DFT results

KSnAsS5 [Pbam] was studied in r2SCAN+rVV10, where its highest phonon frequency ω_max equals 515 cm^-1, its centroid of the phonon DOS equals 198 cm^-1, its θD (from mean phonon frequency) equals 380 K, its widest phononic band gap equals 129 cm^-1, its zero-point energy (ZPE) equals 36.8 meV/atom and its gravimetric heat capacity at constant volume (298 K) equals 0.461 J/(g K).